Computed values

| Crystal | Space group | Method | Remark | Result |
|---|---|---|---|---|
| Cs₃Ca₈Ni₈Ru₁₆Si₈P₁₆ | Immm | DFT (r2SCAN) | - | unit cell volume (118 atoms) 2170 Å³ |
| HfTiN2 | Pmmn | DFT (r2SCAN) | - | unit cell volume (8 atoms) 85.22 Å³; volume per atom 10.65 Å³ |
| MgZr₂Ti | P4/mmm | EAM (force field) | - | unit cell volume 84.60 Å³; number of formula units Z 1 |
| CaFeNiSi₂ | I4̄m2 | WC | - | unit cell volume (Z = 2) 147.9 Å³; volume per atom 14.79 Å³ |
| InAl₂P₃ | I4̄m2 | SCAN | - | unit cell volume (12 atoms) 263.6 Å³; volume per atom 21.97 Å³ |
| ordered Si₀.₅Ge₀.₅ | Pmna | DFT (PBE) | - | unit cell volume 176.7 Å³; number of atoms in the cell 8; volume per atom 22.09 Å³ |
| HfPd₄Ga₃ | R3̄m | PET-OMAD-S (machine-learned potential) | - | unit cell volume (hexagonal axes, Z = 3) 364.5 Å³ |
| GeO₂ | Pbca | rigid-ion Morse (force field) | - | unit cell volume 232.6 Å³; number of formula units Z 8; volume per atom 9.690 Å³ |
| RbAuO₂ | C2/c | r2SCANh | - | unit cell volume 354.2 Å³; number of atoms in the cell 16 |
| MgAg₂GeSe₄ | Aem2 | DFT (r2SCAN) | - | unit cell volume (Z = 4) 837.0 Å³ |
| CaIrAl₅Ga | P4mm | SevenNet-0 (machine-learned potential) | - | unit cell volume 154.6 Å³; number of atoms in the cell 8 |
| Zn2Cd3In2S8 | F222 | DFT (PBEsol) | - | unit cell volume 1406 Å³; number of formula units Z 4; volume per atom 23.43 Å³ |
| skutterudite IrAs₃ | - | r2SCAN+D3 | - | unit cell volume 609.3 Å³; number of atoms in the cell 32; volume per atom 19.04 Å³ |
| Ru₂GeSi | P4/mmm | DFT (r2SCAN) | - | unit cell volume 52.01 Å³; number of formula units Z 1; volume per atom 13.00 Å³ |
| TaMo2 | Cmcm | EAM (force field) | - | unit cell volume 195.8 Å³; number of atoms in the cell 12 |
| Hf₂Ta₂C₃N | Pmmm | PET-OMAD-S (machine-learned potential) | - | unit cell volume (8 atoms) 91.21 Å³; volume per atom 11.40 Å³ |
| HgZn₂Sn₃P₆ | P4̄m2 | PW91 | - | unit cell volume (Z = 1) 295.5 Å³; volume per atom 24.63 Å³ |
| Sc₂Al | P6₃/mmc | DFT (r2SCAN) | - | unit cell volume 127.7 Å³; number of formula units Z 2; volume per atom 21.29 Å³ |
| Ti₈Si₂C₃N | Cm | DFT (r2SCAN) | - | unit cell volume (Z = 2) 350.9 Å³ |
| LaCuOS | Cmme | hybrid DFT (HSE06) | - | unit cell volume 293.9 Å³; number of formula units Z 4 |
| YZr₂Fe₉ | R3̄m | DFT (r2SCAN) | - | unit cell volume (hexagonal axes, Z = 3) 529.6 Å³ |
| Sn₂SiGeSe₆ | R3 | MACE-MPA-0 (machine-learned potential) | - | unit cell volume (hexagonal axes) 764.7 Å³; number of formula units Z 3 |
| CsRbMgGeTe₄ | I4̄ | r2SCAN+rVV10 | - | unit cell volume 628.0 Å³; number of atoms in the cell 16 |
| Ge₂SbS₂I₃ | Cmcm | rev-vdW-DF2 | - | unit cell volume 901.2 Å³; number of atoms in the cell 32; volume per atom 28.16 Å³ |
| rutile TiO₂ | P4₂/mnm | PBEsol+U | - | unit cell volume (6 atoms) 63.98 Å³ |
| NiIr₇ | Fm3̄m | DFT (LDA) | doubtful | unit cell volume 436.0 Å³; number of formula units Z 4; volume per atom 13.62 Å³ |
| Ni₅Pt | Cmmm | DFT (r2SCAN) | - | unit cell volume 137.2 Å³; number of atoms in the cell 12; volume per atom 11.43 Å³ |
| K₂ZrP₂ | Ibam | r2SCAN+rVV10 | - | unit cell volume 632.4 Å³; number of formula units Z 4; volume per atom 31.62 Å³ |
| BaPO₃ | Fm3̄m | DFT (r2SCAN) | - | unit cell volume (40 atoms) 479.5 Å³ |
| TiNbPt14 | P-1 | DFT (r2SCAN) | - | unit cell volume 245.4 Å³; number of atoms in the cell 16 |
| Ca₂Co₁₁Ni₆ | R3̄m | DFT (r2SCAN) | - | unit cell volume (hexagonal axes, Z = 3) 717.1 Å³; volume per atom 12.58 Å³ |
| HfZr₃Se₈ | I4̄2m | DFT (r2SCAN) | - | unit cell volume 582.8 Å³; number of formula units Z 2; volume per atom 24.28 Å³ |